Simulation summary

monoclinic CaAsP (#6), absolute temperature 300 K / DFT-r2SCAN / cubic force at classical thermal amplitudes (% of harmonic) 20 / percent of heat-carrying phonon scattering due to four-phonon processes 5 / off-diagonal contribution to lattice thermal conductivity in percent 3
hexagonal MnAl₂Si (#194), point defect Sn_Al, 1 in every 16 substituted / mBEEF / DOS near E_F (about ±0.4 eV) 0.409 states/eV per atom
tetragonal TiV₂Ru₅B₂ (#127) / DFT-r2SCAN / orbital-resolved DOS at E_F for Ti 3d (eV⁻¹ per Ti atom) 0.13 / orbital-resolved DOS at E_F for V 3d (eV⁻¹ per V atom) 0.38 / orbital-resolved DOS at E_F for Ru 4d (eV⁻¹ per Ru atom) 0.23 / orbital-resolved DOS at E_F for B 2p (eV⁻¹ per B atom) 0.057
RbTmO₂(101̄4) [R3̄m]/GeO₂(110) [P4₂/mnm] interface / r²SCAN+rVV10 / interfacial work of separation 1.21 J/m² / shortest film–substrate distance 1.76 Å / potential step due to the interface dipole -3.56 eV
orthorhombic ZnPdP₂O₇ (#74) / DFT-HSE06 / theoretical E_g (direct) 2.15 eV / theoretical band gap in the presence of spin-orbit coupling 2.07 eV
tetragonal Be₂GeSiP₄ (#82), point defect Hᵢ, growth conditions giving the lowest defect formation energy / r²SCAN with HSE06 band edges / formation energy in the +1 charge state with the Fermi level at the valence band maximum 1.03 eV / formation energy in the -1 charge state with the Fermi level at the valence band maximum 3.51 eV
MgZnS2 (P-4m2) / DFT-r2SCAN (remark: signs depend on the cell's orientation) / linear electrooptic coefficient r13 (electronic only) 0.79 pm/V / linear electrooptic coefficient r51 (electronic only) 0.81 pm/V
tetragonal MgGa₂S₄ (#121) / DFT-r2SCAN / linear pressure coefficient of E_g 75.5 meV/GPa / theoretical dE_g/d ln V -3.50 eV / theoretical hydrostatic deformation potential of the lowest direct gap (dE/d ln V) -3.16 eV / hydrostatic bulk modulus 46.3 GPa
monoclinic InGa₂SbAs₂ (#8) / DFT-PBEsol / ΔH_f -0.20 eV atom⁻¹
La3In5O12 (Pm), (100) surface / DFT-r2SCAN / specific surface energy 1.14 J/m²
LuAu2 (I4/mmm) / DFT-r2SCAN / ΔH_f -0.92 eV atom⁻¹
orthorhombic BaUO₄ (#57), absolute temperature 600 K / DFT-r2SCAN / 50% thermal conductivity accumulation frequency 61 cm^-1 / 90% thermal conductivity accumulation frequency 491 cm^-1
rhombohedral CaYIr₃Rh (#160) / PET-OMAD-S (machine-learned potential) / B_0 175 GPa
Ca3Ta2O8 (I41/a) / DFT-r2SCAN / Λ_50 at 300 K (phonon BTE, r2SCAN) 18.5 nm / relative weight of four-phonon processes in the scattering of heat-conducting phonons at 300 K (r2SCAN Boltzmann transport) 6.4 %
trigonal LaCoSeO₆ (#149), (112̄2) surface plane, top layer O, then 2 O / r²SCAN+U / theoretical E_g(surface) 1.95 eV
tetragonal Rb₂Li₄O₃ (#139) / optB86b-vdW / depth of the highest occupied state below the vacuum level in an isolated layer 1.72 eV / vacuum-level shift from one side of a freestanding layer to the other 0.00 eV / theoretical bulk-to-monolayer band-gap widening -1.89 eV / net sheet magnetisation of a free-standing layer 0 μB per nm² / E_exf 13.8 meV/Å²